At the DFT-r2SCAN level, tetragonal ZnMnMg (P4/nmm) shows a cell volume V (Z = 2) of 88.09 Å³.
At the PET-OMat-S (machine-learned potential) level, wurtzite boron nitride shows a cell volume V (4 atoms) of 23.85 Å³.
At the EAM (force field) level, tetragonal NiPt7 (I4/mmm) (remark: not the ground state) shows a cell volume V (Z = 2) of 231.5 Å³.
At the DFT-r2SCAN level, orthorhombic Fe2Ca4O7 (Cmce) shows a cell volume V of 652.1 Å³, a number of formula units Z of 4 and a volume per atom of 12.54 Å³.
According to r²SCAN+rVV10, Zr2TiCo3Cu6 (Fmmm) has a cell volume V of 614.9 Å³, a number of formula units Z of 4 and a volume per atom of 12.81 Å³.
According to DFT-PBEsol, orthorhombic Al6P5As (C222) has a cell volume V of 499.6 Å³, a number of formula units Z of 2 and a volume per atom of 20.82 Å³.
At the DFT-r2SCAN level, tetragonal Cd2Rb2H4ClF (I4/mmm) shows a cell volume V (20 atoms) of 356.4 Å³.
At the DFT-PBE level, tetragonal Sr2Cs5As3 (I4/mmm) shows a cell volume V (Z = 2) of 867.6 Å³ and a volume per atom of 43.38 Å³.
At the DFT (LDA) level, tetragonal ordered In0.5Ga0.25Al0.25As (P-42m) shows a cell volume V (8 atoms) of 197.3 Å³ and a volume per atom of 24.67 Å³.
At the r²SCAN+rVV10 level, ZnGeSbP (P2221) shows a cell volume V of 752.0 Å³, a number of atoms in the cell of 32 and a volume per atom of 23.50 Å³.
According to DFT-HSE06, HfZrCo2Ni2In2 (P-4m2) has a cell volume V of 125.4 Å³ and a number of formula units Z of 1.
At the HSE06+D3 level, matlockite-type BaClF (P4/nmm) shows a cell volume V of 135.8 Å³ and a number of formula units Z of 2.
At the PET-OMat-S (machine-learned potential) level, wurtzite mercury(II) selenide shows a cell volume V of 123.5 Å³ and a number of formula units Z of 2.
At the OFR2 level, orthorhombic Ir3AlTa (Cmcm) shows a cell volume V of 296.2 Å³, a number of atoms in the cell of 20 and a volume per atom of 14.81 Å³.
According to rVV10, trigonal TiZrS2Se2 (P3m1) has a cell volume V of 278.1 Å³, a number of formula units Z of 2 and a volume per atom of 23.17 Å³.
According to DFT-PBEsol, tetragonal ordered Hf0.25Zr0.5Ti0.25N (I-4m2) has a cell volume V of 178.5 Å³ and a number of atoms in the cell of 16.
According to r²SCAN+rVV10, triclinic C14H16F2O2 (P-1) has a cell volume V of 587.5 Å³ and a number of formula units Z of 2.
According to DFT-PBEsol, tetragonal caesium tetrachloropalladate(II) (P4/mmm) has a cell volume V of 251.6 Å³ and a number of formula units Z of 1.
At the r²SCAN+rVV10 level, tetragonal BiLa3O3 (P42/mnm) shows a cell volume V (Z = 4) of 626.6 Å³.
According to r²SCAN+U, tetragonal SnMnGeO6 (P42nm) has a cell volume V (18 atoms) of 183.8 Å³.
At the DFT-r2SCAN level, Ba2PdTeO6 (Fm-3m) shows a cell volume V of 569.2 Å³ and a number of atoms in the cell of 40.
According to DFT-r2SCAN, tetragonal Al12LaSrBaLi4CsN16 (I-4) has a cell volume V of 866.2 Å³ and a number of atoms in the cell of 72.
According to DFT-r2SCAN, orthorhombic PtSr2 (Pnnm) has a cell volume V of 226.2 Å³ and a number of atoms in the cell of 6.
According to DFT-r2SCAN, tetragonal Ni6NbTe2 (I4mm) has a cell volume V (18 atoms) of 266.8 Å³ and a volume per atom of 14.82 Å³.
According to DFT-PBE, monoclinic MgNaBO3 (C2/c) has a cell volume V of 253.3 Å³ and a number of formula units Z of 4.
At the DFT-r2SCAN level, orthorhombic CoMnGe4 (Aea2) shows a cell volume V of 374.2 Å³, a number of formula units Z of 4 and a volume per atom of 15.59 Å³.
According to BEEF-vdW, monoclinic YbKSiS4 (P21) has a cell volume V (Z = 2) of 361.8 Å³.
According to r²SCAN+rVV10, triclinic SbPO2F6 (P-1) has a cell volume V (20 atoms) of 271.4 Å³ and a volume per atom of 13.57 Å³.
According to DFT-PBEsol, cubic aluminium antimonide (F-43m) has a cell volume V of 233.2 Å³, a number of formula units Z of 4 and a volume per atom of 29.16 Å³.
At the SevenNet-0 (machine-learned potential) level, K2AgBi (Cmcm) shows a cell volume V (16 atoms) of 586.2 Å³.
According to DFT-r2SCAN, rhombohedral Ga2CuLi4 (R-3m) has a cell volume V (hexagonal axes) of 297.4 Å³ and a number of atoms in the cell of 21.
At the DFT-r2SCAN level, triclinic In2CuSe3Br (P1) shows a cell volume V (7 atoms) of 197.5 Å³ and a volume per atom of 28.22 Å³.